Simulation summary

According to r²SCAN+rVV10, from the Fermi surface, tetragonal Cu2Nb3 [I4/mmm] has a mean plasma frequency of 4.99 eV.
At the GW (G0W0 from r²SCAN) level, orthorhombic Al2GeO4 [Ama2] shows a calculated direct band gap of 6.88 eV, a quasiparticle weight at the valence band maximum of 0.80, a Z factor at the conduction band edge of 0.83, a calculated SOC-corrected band gap of 6.78 eV and a calculated smallest direct gap including spin–orbit coupling (SOC) of 6.88 eV.
At the vdW-DF3-opt2 level, ScTeSe4 [C2/m] shows a magnetization M of 0.0 μB per atom.
According to r2SCAN, a (11-21)-oriented surface of hexagonal BeZr4B7 [P-6m2] has a γ_surf of 3.1 J/m2.
According to r2SCAN, MgAg2In2 [P-3m1] has an electric field gradient (EFG) V_zz at magnesium nuclei of 2.26 ×10²¹ V/m², a Mg-site field-gradient asymmetry parameter of 0.00, a Mg quadrupolar coupling magnitude of 10.9 MHz, a highest nuclear quadrupole resonance frequency of magnesium of 3.26 MHz, an electric field gradient (EFG) V_zz at silver nuclei of -1.65 ×10²¹ V/m² and an Ag-site field-gradient asymmetry parameter of 0.00.
At the Boltzmann equation in PET-MAD, on a structure that the potential relaxed and DFT didn't level, orthorhombic Zn5Mg3O8 [Pmn2_1] (temperature: 300) shows an average phonon thermal conductivity at room temperature from Boltzmann transport with an ML potential of 23.48 W/mK, a lattice thermal conductivity along the most conductive direction at room temperature from the Boltzmann transport equation with a machine-learned potential of 30.20 W/mK, a lattice thermal conductivity along the least conductive direction at room temperature (BTE, machine-learned potential) of 12.59 W/mK, a lattice thermal conductivity anisotropy ratio κ_max/κ_min at room temperature (BTE, machine-learned potential) of 2.40, a mean phonon thermal conductivity κ_ph at room temperature for isotopically pure material (Boltzmann transport, machine-learned force field) of 25.68 W/mK and a mean frequency-normalised phonon linewidth at room temperature from MLIP-based Boltzmann transport of 0.67 %.
According to SevenNet-l3i5 (machine-learned potential), cubic RuAgRb2F6 [Fm-3m] has a volume per atom of 18 Å3/atom.
According to r2SCAN, tetragonal Cd4TeSeS2 [I-42m] (remark: signs depend on the cell's orientation) has a frequency-doubling coefficient d14 of 26.2 pm/V.